Calculated properties

| Crystal | Symmetry | Case | Theory | Remark | Computed band gap [eV] |
|---|---|---|---|---|---|
| BaCrSe3 | C2221 | - | HSE06 | - | 0.00 |
| K2B2ZrO6 | R-3m | - | B3PW91 | - | 5.60 |
| Rb$_3$As | P6$_3$/mmc, no. 194 | - | HSE06 | - | 0.39 |
| Dy2Te4O11 | C2/c | - | HSE06 | 4f levels left out | 4.63 |
| TlIn5Se7 | P21/m | - | G0W0 with spin-orbit coupling | - | 0.95 |
| Sc$_6$Ga$_3$Al | P2$_1$/m, no. 11 | - | r²SCAN | - | 0.00 |
| LuNb$_{0.5}$Ta$_{0.5}$O$_4$ | C2/c, no. 15 | random alloy | HSE06 | - | 5.29 |
| C17H12BrF5N2 | P1 | - | r²SCAN+rVV10 | - | 3.69 |
| K$_4$NpF$_{10}$ | I4/m, no. 87 | - | HSE06 | - | 0.20 |
| LaFe | R-3m | (11-20) surface, 7.9 Å film | WC | - | 0.00 |
| TaCo$_4$Al$_5$ | P4/mmm, no. 123 | +0.5% biaxial strain parallel to (001) | HSE06 | - | 0.00 |
| Ca$_2$CdBr$_6$ | C2/m, no. 12 | - | HSE06 | - | 4.37 |
| Li$_{15}$Au | P$\bar{6}$m2, no. 187 | - | r²SCAN | - | 0.00 |
| CuBe30BSe32 | Pmm2 | - | HSE06 | - | 3.00 |
| Cu$_2$Mn$_3$Sn(PO$_4$)$_6$ | P1, no. 1 | - | HSE06 | - | 1.77 |
| Rb$_2$W$_2$O$_3$(O$_2$)$_4$·3H$_2$O | P$\bar{1}$, no. 2 | - | HSE06 | - | 4.83 |
| C$_2$H$_5$N$_{11}$O$_2$ | P$\bar{1}$, no. 2 | under 4.5 GPa | LDA | - | 1.60 |
| In12C2P3N | P1 | - | HSE06 | - | 0.00 |
| IrCo$_5$Ag$_2$ | Amm2, no. 38 | under uniaxial strain of -1% in the [001] direction | HISS | - | 0.00 |
| CrWMoO$_6$ | P$\bar{3}$1c, no. 163 | - | HSE06 | - | 1.74 |
| MnNbF$_6$ | P$\bar{1}$, no. 2 | - | HSE06 | - | 2.35 |
| In3AlNP3 | Cm | +1.8% shear strain between [001] and [010] | HSE06 | - | 0.18 |
| Ca$_2$Pb$_3$O$_8$ | R$\bar{3}$m, no. 166 | - | DD-RSH-CAM with spin-orbit coupling | - | 3.37 |
| KAlSeS | P1 | - | HSE06 | - | 4.06 |